{"compound": "NASICON-type NaHf2(AsO4)3", "system": "Pr_Na defect, under the most favorable growth conditions for the defect", "method": "r2SCAN with HSE06 band edges", "formation energy with Fermi level at valence band top (charge +2) [eV]": -4.23, "formation energy with Fermi level at valence band top (charge +1) [eV]": -0.06, "formation energy with Fermi level at valence band top (charge 0) [eV]": 2.76, "formation energy with Fermi level at valence band top (charge -1) [eV]": 7.63, "formation energy with Fermi level at valence band top (charge -2) [eV]": 10.95}
{"compound": "β-lithium boron nitride", "system": "V_N defect, 4e site at (0.49, 0.2, 0.13), most favorable growth conditions for the defect", "method": "r2SCAN with HSE06 band edges", "remark": "further charges may be stable", "formation energy with Fermi level at valence band top (charge +1) [eV]": -1.63, "formation energy with Fermi level at valence band top (charge 0) [eV]": 1.89, "formation energy with Fermi level at valence band top (charge -1) [eV]": 6.12, "formation energy with Fermi level at valence band top (charge -2) [eV]": 10.81, "formation energy with Fermi level at valence band top (charge -3) [eV]": 16.22}